Calculations on ScHfIrRh (F-43m) with mBEEF yield a cell volume V (Z = 4) of 266.9 Å³.
Calculations on In4As2S3 (P1, triclinic) with r2SCAN+rVV10 yield a cell volume V of 241.4 Å³ and a number of formula units Z of 1.